DFT results

We ran r2SCAN on KCu4Sb2 (potassium copper antimonide) (space group #166) and found that its Cu 3d projected DOS at the Fermi level (states/eV per Cu atom) is 0.12, its Sb 5s projected DOS at the Fermi level (states/eV per Sb atom) is 0.017 and its Sb 5p projected DOS at the Fermi level (states/eV per Sb atom) is 0.50. When intermetallic Sc5TaIr6 (space group #71) is calculated with r2SCAN, the Sc 3d projected DOS at the Fermi level (states/eV per Sc atom) is 0.21, the Ta 5d projected DOS at the Fermi level (states/eV per Ta atom) is 0.41 and the Ir 5d projected DOS at the Fermi level (states/eV per Ir atom) is 0.20. We ran r2SCAN on Ba2Pd6InP (barium palladium indium phosphide) (space group #166) and found that its Ba 5d projected DOS at the Fermi level (states/eV per Ba atom) is 0.069, its Pd 4d projected DOS at the Fermi level (states/eV per Pd atom) is 0.11, its In 5s projected DOS at the Fermi level (states/eV per In atom) is 0.001, its In 5p projected DOS at the Fermi level (states/eV per In atom) is 0.056 and its P 3p projected DOS at the Fermi level (states/eV per P atom) is 0.20. When Pt5Ge2 (platinum germanide) (space group #15) is calculated with r2SCAN, the Pt 5d projected DOS at the Fermi level (states/eV per Pt atom) is 0.35, the Ge 4s projected DOS at the Fermi level (states/eV per Ge atom) is 0.071 and the Ge 4p projected DOS at the Fermi level (states/eV per Ge atom) is 0.22. We ran r2SCAN on Y4MgGa3 (space group P4/mmm) and found that its Y 4d projected DOS at the Fermi level (states/eV per Y atom) is 0.82, its Ga 4s projected DOS at the Fermi level (states/eV per Ga atom) is 0.041 and its Ga 4p projected DOS at the Fermi level (states/eV per Ga atom) is 0.21. When Sc8NSe3S3 (space group R-3m) is calculated with r2SCAN, the Sc 3d projected DOS at the Fermi level (states/eV per Sc atom) is 0.64, the N 2p projected DOS at the Fermi level (states/eV per N atom) is 0.014, the Se 4p projected DOS at the Fermi level (states/eV per Se atom) is 0.044 and the S 3p projected DOS at the Fermi level (states/eV per S atom) is 0.042. We ran r2SCAN on intermetallic CaPd5Au2 (space group #139) and found that its Ca 3d projected DOS at the Fermi level (states/eV per Ca atom) is 0.076, its Pd 4d projected DOS at the Fermi level (states/eV per Pd atom) is 0.66 and its Au 5d projected DOS at the Fermi level (states/eV per Au atom) is 0.091. When intermetallic V6PdAl (space group #200) is calculated with r2SCAN, the V 3d projected DOS at the Fermi level (states/eV per V atom) is 1.14, the Pd 4d projected DOS at the Fermi level (states/eV per Pd atom) is 0.30 and the Al 3p projected DOS at the Fermi level (states/eV per Al atom) is 0.24. We ran r2SCAN on FeIrP (iron iridium phosphide) (space group #216) and found that its Fe 3d projected DOS at the Fermi level (states/eV per Fe atom) is 0.97, its Ir 5d projected DOS at the Fermi level (states/eV per Ir atom) is 0.43 and its P 3p projected DOS at the Fermi level (states/eV per P atom) is 0.14. When BaMgSn3 (space group I-4m2) is calculated with r2SCAN, the Ba 5d projected DOS at the Fermi level (states/eV per Ba atom) is 0.32, the Sn 5s projected DOS at the Fermi level (states/eV per Sn atom) is 0.062 and the Sn 5p projected DOS at the Fermi level (states/eV per Sn atom) is 0.20. When Sr2NiPdN (strontium nickel palladium nitride) (space group #123) is calculated with r2SCAN, the Sr 4d projected DOS at the Fermi level (states/eV per Sr atom) is 0.25, the Ni 3d projected DOS at the Fermi level (states/eV per Ni atom) is 0.72, the Pd 4d projected DOS at the Fermi level (states/eV per Pd atom) is 0.068 and the N 2p projected DOS at the Fermi level (states/eV per N atom) is 0.43. We ran r2SCAN on intermetallic BaSr5Ag6 (space group #65) and found that its Ba 5d projected DOS at the Fermi level (states/eV per Ba atom) is 1.39, its Sr 4d projected DOS at the Fermi level (states/eV per Sr atom) is 1.03 and its Ag 4d projected DOS at the Fermi level (states/eV per Ag atom) is 0.035.